compound, symmetry, functional, result
orthorhombic TiSmO3, -, r²SCAN+U, unit-cell volume 241.0 Å³; number of atoms in the cell 20
ZnAl2GeN4, I-4, r2SCAN, unit-cell volume (16 atoms) 173.4 Å³; volume per atom 10.84 Å³